Simulation summary

With r2SCAN+rVV10, we obtain for trigonal Ta2C(10-10)/cubic CaO(100) a minimum distance across the interface d_min of 2.14 Å and an interface dipole (ID) of 3.22 eV.
With r2SCAN + spin-orbit coupling, we obtain for holes in La2TeS2 [P-3m1] a highest power factor normalised by the relaxation time at 300 K of 7.3 ×10¹⁰ W/(m K² s), a highest power factor normalised by the relaxation time at 600 K of 22 ×10¹⁰ W/(m K² s) and a highest power factor normalised by the relaxation time at 900 K of 38 ×10¹⁰ W/(m K² s).